First-principles data

r2SCAN meta-GGA predicts that MnZn₁₅Ge₁₆P₃₂ in I4̄ has a unit cell volume (128 atoms) of 2556 Å³. r2SCAN+U gives KV3O5 in P-1 a unit cell volume of 215.3 Å³ and a number of formula units Z of 2.